We ran r2SCAN+rVV10 on HBr2 (P-1) (species: HBr, start: crystal) and found that its decomposition energy per HBr released is 0.30 eV per molecule and its first-step weight loss due to HBr release is 50.3 %.